First-principles data

Calculations on Li3CuTiSe4 in P-42m (temperature: 600, doping: 21) with r²SCAN's bands with HSE06's correction to the gap (with spin-orbit coupling) yield a theoretical band gap (+) or band overlap (−) with spin–orbit coupling of 2.34 eV.